Simulation summary

SrTi3O4 (#63) was studied in r²SCAN+U, where its largest atomic moment equals 0.59 μB and its magnetisation equals 0.00 T.

Ti2MnAl5 (P4/mmm) was studied in GGA-PBEsol, where its largest atomic moment equals 1.54 μB, its magnetisation equals 0.00 T, its size of the spin polarisation at Fermi level equals 0.00 % and its lead of parallel spins over the best other order equals -9 meV per magnetic atom.